Simulation summary

r²SCAN gives AgCO₂N₆ [P2/c, #13] an electron effective mass m* of 9.90 m_0.
vdW-DF-cx predicts that ordered In₀.₄Ga₀.₆P₀.₈As₀.₂ [Cm, #8] (P = 4 GPa) (remark: doubtful) has an electron effective mass m* of 0.09 m_0.